First-principles data

r²SCAN+rVV10 predicts that In2SiTe (No. 122) has a net moment of 0.00 μB per atom.

r2SCAN gives AgSbO3 (Fd-3m) a shear modulus of 74.5 GPa, a Young's modulus of 192 GPa, a Poisson ratio of 0.29, a density of 6.78 g/cm³, a hydrostatic bulk modulus of 149 GPa and a universal anisotropy index of 0.09.

rVV10 predicts that W2Te3Se (Cm) has a mean electron mass of 0.51 electron masses.

r2SCAN predicts that YZr2N3 (P-3m1) has a phonon-limited resistivity at 300 K along the best direction in r2SCAN of 18.15 μΩ cm, a ratio of the highest to the lowest resistivity by direction in r2SCAN of 1.18, a phonon-limited resistivity at 77 K by Ziman's formula of 1.54 μΩ cm, a rise of the phonon-limited resistivity with temperature at 300 K in r2SCAN of 0.440 % per K, a Drude lifetime of the electrons at 300 K in r2SCAN of 6.7 fs and a plasma energy in r2SCAN of 6.17 eV.

r²SCAN with HSE06 band edges gives a F-on-O antisite defect in Mg3(BO3)F3 (No. 176) a zero phonon line (hole capture at charge -1) of 5.01 eV, a relaxation energy (hole capture at charge -1) of 2.20 eV, a mean phonon energy (hole capture at charge -1) of 100 meV, a lower bound on the Huang Rhys factor (hole capture at charge -1) of 22.0, a classical barrier to nonradiative capture (hole capture at charge -1) of 0.89 eV and an emission peak if radiative (hole capture at charge -1) of 2.81 eV.

r²SCAN+D3(BJ) gives C2H4N2S2 (No. 14) (at a pressure of 1 GPa) a lowest optical phonon at the zone centre (negative if imaginary) of 68.89 cm⁻¹.

r²SCAN+rVV10 predicts that Zn6Ga2Sb4Te5 (No. 4) has a bulk modulus of 50 GPa.

r2SCAN gives ThTeS (P-62m) a shear modulus of 39 GPa and a Young's modulus of 102 GPa.

sX-LDA gives Cs2NiBrCl5 (I4mm) (+1.2% biaxial strain in the (001) plane) a calculated smallest direct gap of 1.575 eV.

r2SCAN gives the zirconium iron rhodium silicide ZrFeRhSi2 (No. 119) an electrons per atom (filled shells, Zr 4d) of 3.0, a band centre from the Fermi level (filled shells, Zr 4d) of -2.54 eV, an electrons per atom (filled shells, Fe 3d) of 6.9, a band centre from the Fermi level (filled shells, Fe 3d) of -2.21 eV, an electrons per atom (filled shells, Rh 4d) of 8.4 and a band centre from the Fermi level (filled shells, Rh 4d) of -3.59 eV.

r²SCAN+rVV10 gives Sc2SbTe (No. 194) a mean on site force constant (Sc) of 95 N/m, a mean on site force constant (Sb) of 144 N/m and a mean on site force constant (Te) of 102 N/m.

r²SCAN and PBEsol+U gives CrPTe (P213) a largest longitudinal e of 0.04 C/m², a largest longitudinal d of 0.3 pC/N, a largest shear d of 0.6 pC/N, a size of hydrostatic d of 0.0 pC/N, a largest longitudinal g of 1.9 mV m/N and a largest thickness coupling k2 of 0.0 %.

r2SCAN predicts that the calcium palladium aluminum germanide Ca2Pd4AlGe3 (No. 115) has a unscreened plasma energy of free electrons of 4.99 eV, a least unscreened plasma energy over polarisations of 3.84 eV, a lowest plasmon of 13.12 eV, a plasmonic quality −ε1/ε2 at 633 nm of 0.81, a sunlight absorbed by an opaque piece of 31 % and a daylight through a 10 nm film of 38 %.

r²SCAN+rVV10 gives ordered Mg0.8Cd0.2Se (No. 156) a density of 3.78 g/cm³, an energy above competing phases of 17 meV/atom and a cohesive energy of 3.52 eV/atom.

HSE06+D3(BJ) predicts that the tungsten titanium sulfide W2TiS6 (No. 187) (remark: doubtful: it includes the strain energy of another functional's geometry) has an energy of formation of -1.11 eV per atom.

r2SCAN predicts that the (110) surface of Cu2Ga2TeSe3 (C2) (ending in Te over Ga and, on the other side, ending in Cu over Se) has a mean surface energy of 0.44 J/m² and a mean tensile surface stress averaged over directions of 0.2 N/m.

HSE06 predicts that RbDySnCl6 (P312) (remark: 4f levels left out) has a calculated least direct gap of 4.84 eV, a calculated band gap with spin-orbit coupling of 4.59 eV and a calculated least direct gap with spin-orbit coupling of 4.60 eV.

r²SCAN+rVV10 with HSE06 band edges gives an AgInSe2(101)/MgPdF6(01-12) heterostructure a valence offset (film less substrate) of 3.18 eV and a conduction offset (film less substrate) of -0.170 eV.

r2SCAN gives the zinc molybdenum oxide Zn2Mo3O8 (No. 186) a bulk modulus of 192 GPa.

r²SCAN+rVV10 gives a film of BeO(10-10) on TlBiS2(10-14) a work of separation of 0.776 J/m², a shortest distance across of 2.31 Å and an interface dipole of 0.401 eV.

r2SCAN gives the barium cadmium niobium oxide Ba3CdNb2O9 (No. 164) an energy of formation of -2.97 eV per atom.

r2SCAN gives Sr2Mg3Ga (R-3m) a reflectance (450 nm) of 53 %, a reflectance (550 nm) of 69 %, a reflectance (633 nm) of 72 % and a reflectance (650 nm) of 71 %.

rVV10 predicts that Bi8Te9S3 (Pm) has an energy of formation of -0.23 eV per atom.

r2SCAN gives the calcium yttrium ruthenium silicide CaYRu2Si2 (No. 99) an absorption of a small sphere in water (400 to 700 nm) of 18 μm²/μm³ and an absorption of a small sphere in water (700 to 1350 nm) of 5.8 μm²/μm³.

r2SCAN gives La2Pd3PtZn4 intermetallic (No. 115) a volume of 19.3 Å³ per atom.

PBEsol predicts that Co2In2Ge (P-3m1) has a bulk modulus of 132 GPa.

r2SCAN predicts that Sc4O4Se3 (No. 38) has an energy of formation of -2.89 eV per atom.

r²SCAN+U gives Cr2SiO4 (No. 70) (for T = 600 K) a lattice thermal conductivity (a) of 6.6 W/(m K), a lattice thermal conductivity (b) of 3.1 W/(m K) and a lattice thermal conductivity (c) of 9.5 W/(m K).

r²SCAN+rVV10 with HSE06 band edges gives a ZnTe(100)/RbH(100) heterostructure a valence offset (film less substrate) of 1.60 eV and a conduction offset (film less substrate) of -0.26 eV.

r²SCAN+DMFT at 600 K gives Na2NbSe3 (P63/mcm) (double counting: following, kelvin: 600) a magnetic ions' share of the states at the poorer edge of the gap by DMFT, taken as 0 if there is no gap or a wide band sets it of 0.00 %.

r2SCAN predicts that LaMg2AuSn intermetallic (No. 107) has a resistivity at 300 K (a) of 24 μΩ cm and a resistivity at 300 K (c) of 59 μΩ cm.

r2SCAN gives Ba2La4CuPtO10 (Cmmm) (at 300 K) a frequency below which heat is carried in 100 nm grains (50%) of 78 cm-1 and a frequency below which heat is carried in 100 nm grains (90%) of 362 cm-1.